Calculated properties

| Formula | Space group | Functional | Result |
|---|---|---|---|
| LiCrV(P2O7)2 | P1, no. 1 | r2SCAN+U | effective density of valence states at 300 K 4.4e+20 per cm³; distance to the next valence band of its spin 0.05 eV; distance to the valence top of the other spin 0.82 eV |
| Mg-Ag-Ga compound MgAg5Ga6 | C2/m, no. 12 | r²SCAN | width of hyperbolic range 0.00 eV; mean interband ε2 from 800 to 2500 nm 49 |
| PrAsS | Pnma, no. 62 | r²SCAN | quadrupole coupling size (S) 4.02 MHz; highest NQR line (S) 2.04 MHz |
| lead hafnium titanium oxide Pb2HfTiO6 | P4/mmm, no. 123 | r²SCAN | density 9.310 g/cm³; mean distance to the nearest neighbour 2.145 Å; lattice constant a 4.049 Å; lattice constant c 8.017 Å; mean distance from the Hf site to its 6 nearest neighbours 2.045 Å |